First-principles data

DFT-PBEsol predicts that wurtzite AlN [P63mc] (-2.25% uniaxial strain along [11-20], other dimensions held) has an average distance from each atom to its closest neighbor of 1.875 angstrom, a shortest center-to-vertex distance in the N coordination polyhedron of 1.875 angstrom and a distance from N to its farthest first-shell neighbor of 1.894 angstrom.

DFT-PBEsol predicts that WMoC [P3m1] (on the lattice of HfMoC) has an average distance from each atom to its closest neighbor of 2.157 angstrom and an average distance from the W site to its 3 nearest neighbors of 2.154 angstrom.